DFT results

Crystal, Space group, Method, Remark, Magnetic moment per atom [μ_B/atom]
Tb2CdTl3, "P3m1, No. 156", DFT (r2SCAN), 4f moments left out, 0.00
Y4BiO4Cl, C2/m, r²SCAN+rVV10, -, 0.00
NbW, "Pm-3m, No. 221", DFT (r2SCAN), -, 0.00
LaThC2, R-3m, DFT (r2SCAN), -, 0.00
AlSbCl8, "Cmcm, No. 63", r²SCAN+D4, -, 0.00
BiTeBr (bismuth tellurobromide), "P3m1, No. 156", r²SCAN+D4, -, 0.00
ErAl2Ge2, P-3m1, DFT (r2SCAN), 4f moments left out, 0.00
Th4Re3Tc3Al2, "P-6m2, No. 187", DFT (r2SCAN), -, 0.00
Ba2Ni3F15, "P1, No. 1", r²SCAN+U, the magnetic order is undecided, 0.05
NaLiO, "P4/nmm, No. 129", DFT (r2SCAN), -, 0.00
HfSe2 (hafnium diselenide), "R-3m, No. 166", r²SCAN+D4, -, 0.00
AcPt2Tl, Pmma, DFT (r2SCAN), -, 0.00
alpha-molybdenum tetrachloride, -, r²SCAN+U+rVV10, -, 0.00
TlY2F7, Cmmm, r²SCAN0, -, 0.00
KCrVO6, "P21, No. 4", r²SCAN+rVV10, -, 0.00
Cs2HgCdF6, "Fm-3m, No. 225", DFT (r2SCAN), -, 0.00